First-principles data

Within r2SCAN meta-GGA, Ba4Ga2O7 [P21/c] is found to have a conventional cell volume (Z = 6) of 1364 Å³ and a volume per atom of 17.49 Å³.